Calculated properties

As3Be2CsMn2 in Pmma was studied in r2SCAN+rVV10, where its unit cell volume (Z = 2) equals 334.4 Å³. IrCoGe2Si2 in C2/m was studied in PBEsol, where its unit cell volume (Z = 2) equals 178.3 Å³ and its volume per atom equals 14.86 Å³. ZnFeCrO4 in Imma was studied in r2SCAN+rVV10, where its unit cell volume equals 290.9 Å³ and its number of atoms in the cell equals 28. Within r2SCAN-L, RuSi in Pnma is found to have a unit cell volume (Z = 4) of 109.0 Å³.